compound, space group, case, theory, remark, result
Co2NiPd6, No. 12, -, r2SCAN, -, energy above hull 16 meV/atom; cohesive energy 4.31 eV/atom; states at Fermi level 0.75 per eV per atom; unenhanced Sommerfeld coefficient 16.02 mJ/(mol K²); density 10.89 g/cm³
F40PSb7, No. 2, -, "r²SCAN+rVV10, harmonic", relaxed again to a volume 10% smaller than its try's, ratio of the lowest phonon gap's upper edge to its lower (1 if there is no gap) by r2SCAN 1.06; zero-point energy by r2SCAN 61.0 meV per atom; vibrational entropy at 298 K by r2SCAN 1176 J/(mol K)
La3NRu, No. 62, -, r2SCAN, -, energy above hull 16 meV/atom; cohesive energy 5.36 eV/atom; states at Fermi level 0.54 per eV per atom; unenhanced Sommerfeld coefficient 6.35 mJ/(mol K²); density 7.42 g/cm³
Li3GdSb2, P-3m1, -, r2SCAN, -, isochoric heat capacity (50 K) 45.0 J/(mol K); isochoric heat capacity (100 K) 85.2 J/(mol K); isochoric heat capacity (200 K) 122.4 J/(mol K); isochoric heat capacity (298 K) 135.6 J/(mol K); isochoric heat capacity (600 K) 145.8 J/(mol K); isochoric heat capacity (1000 K) 148.2 J/(mol K)
Na2Cu2CrS4, Cm, -, r2SCAN, -, energy above hull 75 meV/atom; cohesive energy 3.65 eV/atom; states at Fermi level 0.30 per eV per atom; unenhanced Sommerfeld coefficient 6.30 mJ/(mol K²); density 3.62 g/cm³
monoclinic VTe2, C2/m, "sheet, 1 layer", PBEsol+DMFT, -, electronic heat capacity coefficient γ 27.027 mJ/(mol K²)
Cr2N6Th3, No. 139, -, r2SCAN, -, energy above hull 9 meV/atom; cohesive energy 6.35 eV/atom; states at Fermi level 0.24 per eV per atom; unenhanced Sommerfeld coefficient 6.2 mJ/(mol K²); density 10.15 g/cm³; formation energy with spin-orbit coupling -1.479 eV/atom
CK2Mn3O11V2, No. 176, -, r²SCAN+U, -, vibrational entropy (50 K) 27 J/(mol K); vibrational entropy (100 K) 108 J/(mol K); vibrational entropy (200 K) 272 J/(mol K); vibrational entropy (298 K) 401 J/(mol K); vibrational entropy (600 K) 676 J/(mol K); vibrational entropy (1000 K) 902 J/(mol K)
SiZr6, No. 69, -, "PET-MAD, harmonic, on a structure that the potential relaxed and DFT didn't", -, ratio of the lowest phonon gap's upper edge to its lower (1 if there is no gap) by a learned potential 1.06; zero-point energy by a learned potential 29.8 meV per atom; vibrational entropy at 298 K by a learned potential 242.9 J/(mol K)
CaSrZn3, No. 63, -, "r²SCAN+rVV10, harmonic", -, ratio of the lowest phonon gap's upper edge to its lower (1 if there is no gap) by r2SCAN 1; zero-point energy by r2SCAN 21.2 meV per atom; vibrational entropy at 298 K by r2SCAN 209.5 J/(mol K)
BaMo2O4(PO4)2, P21/c, element: Ba, "r²SCAN, harmonic", -, ratio of the lowest phonon gap's upper edge to its lower (1 if there is no gap) by r2SCAN 1.08; zero-point energy by r2SCAN 85.9 meV per atom; vibrational entropy at 298 K by r2SCAN 309 J/(mol K); mean frequency of Ba's vibrations by r2SCAN 85 cm⁻¹; mean force constant of Ba by r2SCAN 76 N/m; root-mean-square displacement of Ba along one axis at 0 K by r2SCAN 0.0416 Å
Cr2MnRu, No. 47, -, r2SCAN, -, energy above hull 56 meV/atom; cohesive energy 4.15 eV/atom; states at Fermi level 0.63 per eV per atom; unenhanced Sommerfeld coefficient 5.88 mJ/(mol K²); density 8.03 g/cm³
MnCu6Ga2, C2/m, -, r2SCAN, -, energy above hull 85 meV/atom; cohesive energy 3.63 eV/atom; states at Fermi level 0.27 per eV per atom; unenhanced Sommerfeld coefficient 5.76 mJ/(mol K²); density 8.14 g/cm³
NiPt8, No. 139, -, PBEsol+DMFT, -, electronic heat capacity coefficient γ 51.291 mJ/(mol K²)
NSnTh, No. 129, -, "r²SCAN+rVV10, harmonic, at constant volume", -, harmonic heat capacity at 298 K by r2SCAN 65.4 J/(mol K)
Ba3Cu3O12Sc4, No. 140, -, r2SCAN, -, vibrational entropy (50 K) 42 J/(mol K); vibrational entropy (100 K) 139 J/(mol K); vibrational entropy (200 K) 337 J/(mol K); vibrational entropy (298 K) 502 J/(mol K); vibrational entropy (600 K) 845 J/(mol K); vibrational entropy (1000 K) 1115 J/(mol K)
Cr2Ir, Fd-3m, -0.5% biaxial strain in the (001) plane, PBEsol+DMFT, -, electronic heat capacity coefficient γ 6.783 mJ/(mol K²)
Ta5Sn, Cmmm, -, r2SCAN, -, energy above hull 40 meV/atom; cohesive energy 7.22 eV/atom; states at Fermi level 0.56 per eV per atom; unenhanced Sommerfeld coefficient 7.92 mJ/(mol K²); density 15.36 g/cm³; formation energy with spin-orbit coupling -0.054 eV/atom
C2TaTi, No. 59, -, PBEsol, -, lowest optical phonon at the zone centre (negative if imaginary) 129.2 cm⁻¹; mean linear thermal expansion coefficient at 300 K 5.286 10⁻⁶/K; mean Grüneisen parameter at 300 K 1.695; heat capacity at constant pressure at 300 K 72.16 J/(mol K); entropy at 298.15 K 65.16 J/(mol K)
LaMgNiCd, Cmc21, -, r2SCAN, -, energy above hull 4 meV/atom; cohesive energy 3.15 eV/atom; states at Fermi level 0.53 per eV per atom; unenhanced Sommerfeld coefficient 5.04 mJ/(mol K²); density 6.37 g/cm³
C2Sc2V, No. 15, -, r2SCAN, -, energy above hull 0.0 meV/atom; cohesive energy 6.24 eV/atom; states at Fermi level 0.44 per eV per atom; unenhanced Sommerfeld coefficient 5.25 mJ/(mol K²); density 4.03 g/cm³
Ni6Al3Si, P21/m, -, r2SCAN, -, energy above hull 52 meV/atom; cohesive energy 4.87 eV/atom; states at Fermi level 0.51 per eV per atom; unenhanced Sommerfeld coefficient 12.0 mJ/(mol K²); density 6.81 g/cm³
NbAgZn6, P4/mmm, -, r2SCAN, -, energy above hull 65 meV/atom; cohesive energy 2.32 eV/atom; states at Fermi level 0.40 per eV per atom; unenhanced Sommerfeld coefficient 7.60 mJ/(mol K²); density 8.27 g/cm³
Au3Bi4, No. 12, -, r²SCAN+rVV10, -, energy above hull 23 meV/atom; cohesive energy 3.07 eV/atom; states at Fermi level 0.44 per eV per atom; unenhanced Sommerfeld coefficient 7.28 mJ/(mol K²); density 12.77 g/cm³; formation energy with spin-orbit coupling 0.022 eV/atom